{"formula": "TlCuOsBr6", "sg": "P312", "xc": "r2SCAN+rVV10", "sizes of spin moments (with spin-orbit coupling, Cu) [μB]": 0.30, "sizes of spin moments (with spin-orbit coupling, Os) [μB]": 0.84, "net spin moment (with spin-orbit coupling) [μB per formula unit]": 1.84}
{"formula": "TlCeCoS3", "sg": "P21/m", "xc": "r2SCAN+rVV10", "sizes of spin moments (with spin-orbit coupling, Ce) [μB]": 0.05, "sizes of spin moments (with spin-orbit coupling, Co) [μB]": 1.88}
{"formula": "Hg2USe2", "sg": "C2/m", "xc": "r2SCAN+rVV10", "sizes of spin moments (with spin-orbit coupling, U) [μB]": 2.20, "net spin moment (with spin-orbit coupling) [μB per formula unit]": 2.39}
{"formula": "Pb4CrSb3O13", "sg": "R3m", "xc": "r2SCAN+U", "sizes of spin moments (with spin-orbit coupling, Cr) [μB]": 2.46}
{"formula": "Sr2LuIrO6", "sg": "P21/c", "xc": "r2SCAN", "sizes of spin moments (with spin-orbit coupling, Ir) [μB]": 0.74, "net spin moment (with spin-orbit coupling) [μB per formula unit]": 1.74}
{"formula": "FeAl2SnO6", "sg": "P1", "xc": "r2SCAN+U", "sizes of spin moments (with spin-orbit coupling, Fe) [μB]": 3.40}
{"formula": "RbGdHgS3", "sg": "Cmcm", "xc": "r2SCAN+rVV10", "sizes of spin moments (with spin-orbit coupling, Gd) [μB]": 6.94}
{"formula": "LaIn2PuTe4", "sg": "P2/m", "xc": "r2SCAN+rVV10", "sizes of spin moments (with spin-orbit coupling, Pu) [μB]": 4.84}
{"formula": "YZrIrO6", "sg": "P-31c", "xc": "r2SCAN", "sizes of spin moments (with spin-orbit coupling, Ir) [μB]": 0.72, "sizes of spin moments (with spin-orbit coupling, O) [μB]": 0.10}
{"formula": "K2LaUS4", "sg": "P2/m", "xc": "r2SCAN+rVV10", "sizes of spin moments (with spin-orbit coupling, U) [μB]": 2.42, "net spin moment (with spin-orbit coupling) [μB per formula unit]": 2.88}
{"formula": "CrNi15Sn4", "sg": "P4/mmm", "xc": "r2SCAN", "sizes of spin moments (with spin-orbit coupling, Cr) [μB]": 2.33, "net spin moment (with spin-orbit coupling) [μB per formula unit]": 1.54}
{"formula": "AgW(PO4)2", "sg": "C2/m", "xc": "r2SCAN+U", "sizes of spin moments (with spin-orbit coupling, W) [μB]": 0.44}